{"formula": "Ag2NbP2S8", "sg": "Pnma", "xc": "revPBE", "unit cell volume [Å³]": 2455, "number of atoms in the cell": 104}